DFT results

We ran r2SCAN meta-GGA on MgZn3S4 [Pm] and found that its elastic stiffness C46 is 0.0 GPa.